intermetallic Fe3Co2Rh [P4/mmm, no. 123] / r2SCAN / volume: 12 Å³/atom